Computed values

Rb8Li8Mg7RuO16 [Cm] by r2SCAN meta-GGA -> total magnetic moment 0.00 μB per formula unit
CePtSi [I41md] by DFT (PBE) -> total magnetic moment 0.50 μB per formula unit
MnFe4Al3 [P4/mmm] by DFT-LDA (remark: doubtful) -> total magnetic moment 0.70 μB per formula unit
LiSbSe₂ [Fd3̄m, cubic] by r2SCAN meta-GGA -> total magnetic moment 0.00 μB per formula unit
PaMg₂Rh₃ [Cmmm, orthorhombic] by r2SCAN meta-GGA -> total magnetic moment 0.00 μB per formula unit
KHoTi₂O₆ [Cmmm, orthorhombic] by r2SCAN meta-GGA (remark: 4f moments left out) -> total magnetic moment 0.00 μB per formula unit
Cs₃BS₃ [R3̄c, rhombohedral] by r2SCAN meta-GGA -> total magnetic moment 0.00 μB per formula unit
L10 CoPt [P4/mmm, tetragonal] by r2SCAN+SOC -> total magnetic moment 2.40 μB per formula unit
LuAlO₃ [R3c, rhombohedral] by r2SCAN meta-GGA -> total magnetic moment 0.00 μB per formula unit
Ta₄AsTe₅ [C2/m, monoclinic] by r2SCAN+rVV10 -> total magnetic moment 0.00 μB per formula unit
FePbF₆ [R3̄, rhombohedral] by DFT (PBEsol) -> total magnetic moment 4.0 μB per formula unit
Zr₂Ta₃Ge₄ [Pnma, orthorhombic] by r2SCAN meta-GGA -> total magnetic moment 0.00 μB per formula unit
TlInI₂ [R3̄m, rhombohedral] by r2SCAN+rVV10 -> total magnetic moment 0.00 μB per formula unit
Li4MgO3 [C2/c] by HSEsol -> total magnetic moment 0.00 μB per formula unit
Y₅Mo₂O₁₂ [C2/m, monoclinic] by r2SCAN meta-GGA -> total magnetic moment 1.00 μB per formula unit
Zn3Mn5O8 [I-43m] by r2SCAN+U -> total magnetic moment 0.00 μB per formula unit
Hf₂FeZn [P4/mmm, tetragonal] by DFT-LDA -> total magnetic moment 0.35 μB per formula unit
MgNiMn3O8 [R-3m] by r2SCAN+U -> total magnetic moment 7.00 μB per formula unit
NbWNO₇ [Imm2, orthorhombic] by r2SCAN meta-GGA -> total magnetic moment 0.00 μB per formula unit
P₂O₃F₄ [C2/c, monoclinic] by r2SCAN meta-GGA -> total magnetic moment 0.00 μB per formula unit
Pu3Ga4Al7 [C2/m] by r2SCAN meta-GGA -> total magnetic moment 0.00 μB per formula unit
PbFCl-type NdSF by M08-HX (remark: other calculations of this phase find no net moment) -> total magnetic moment 3.0 μB per formula unit
Ba12Lu22AgScO48 [P1] by r2SCAN meta-GGA -> total magnetic moment 0.00 μB per formula unit
Y₂CuTe [Cmcm, orthorhombic] by r2SCAN+rVV10 -> total magnetic moment 0.00 μB per formula unit